Calculated properties

Q: What does r²SCAN give for Ba3Pb2Bi2O12 (space group P4/mmm)?
A: The E_form is -1.64 eV/atom.

Task: estimate the GGA-PBE result for the (100) surface of MgZnO2 (space group Pmn21) (8.3 Å film).
Answer: calculated bandgap energy 2.15 eV
Measurements on Mg0.5Zn0.5O (alloy) find a band gap of 4.5 eV (film).

Q: What does r²SCAN give for GeSi3 (space group P-4m2) (+1.2% biaxial strain in the (110) plane)?
A: The volume is 21.0 Å^3/atom.

Task: estimate the r²SCAN result for AuBe71 (space group P-62m).
Answer: volume 8.1 Å^3/atom